First-principles data

r²SCAN+U+rVV10 run on orthorhombic sodium tetrachloroferrate [#19] finished: maximum altermagnetic splitting ΔE_max = 0.10 eV, mean altermagnetic spin-splitting energy ⟨ΔE⟩ = 0.009 eV, energy of the lowest non-altermagnetic order relative to the lowest altermagnetic order = 1.0 meV per magnetic atom
DFT-r2SCAN run on orthorhombic CaFeOSe [#36] finished: maximum altermagnetic splitting ΔE_max = 0.08 eV, mean altermagnetic spin-splitting energy ⟨ΔE⟩ = 0.008 eV, energy of the lowest non-altermagnetic order relative to the lowest altermagnetic order = 1.4 meV per magnetic atom